Computed values

Hf5P2Te4 in R-3m / r2SCAN+rVV10 / interband ε2 at 3 eV: 14 / interband ε2 at 5 eV: 8.5
magnesium manganese sulfide MgMnS2 in R3m / DFT-r2SCAN / electron density-of-states effective mass: 1.4 m₀ / effective density of states in the conduction band at 300 K: 4.1e+19 cm^-3 / energy of the next same-spin conduction band above the lowest conduction band: 0.36 eV / effective mass (holes): 1.8 m₀ / valence band DOS mass: 2.9 m₀ / effective density of states in the valence band at 300 K: 1.3e+20 cm^-3
monoclinic gallia, chlorine at the oxygen position paired with magnesium at the gallium position / DFT-HSE06 / total magnetic moment in charge state +1: 1 Bohr magnetons / total magnetic moment in charge state 0: 0 Bohr magnetons
Mg4Pd2PtAg in R-3m / DFT-r2SCAN / heat of formation: -0.64 eV/atom